With HSE, we obtain for orthorhombic CsGaSCl2 (Immm) a volume of the unit cell of 732.8 Å³, a number of atoms in the cell of 20 and a volume per atom of 36.64 Å³.
Calculations on rhombohedral ScSnS3 (R3) with r²SCAN+rVV10 yield a volume of the unit cell (hexagonal axes, Z = 6) of 674.1 Å³.
With r²SCAN, we obtain for hexagonal NaLuTe2 (P63/mmc) a volume of the unit cell of 250.1 Å³, a number of atoms in the cell of 8 and a volume per atom of 31.27 Å³.
With r²SCAN+rVV10, we obtain for Bi2Ga4O9 (Pbam) a volume of the unit cell (Z = 2) of 385.5 Å³.